Calculated properties

B1 In1 Pd8 [#164]; GGA-PBEsol; magnetic moment: 0.00 μB/atom
Y2FePuO8 [Cmmm]; r2SCAN+U shifted to the HSE06 gap; refractive index at 589 nm (along a): 2.50; refractive index at 589 nm (along b): 2.25; refractive index at 589 nm (along c): 2.76